Q: What does DFT-r2SCAN give for Rh₃Ca₄ (space group C2/c)?
A: The mean Bader basin volume (Ca) is 16.2 Å³ and the mean Bader basin volume (Rh) is 35.5 Å³.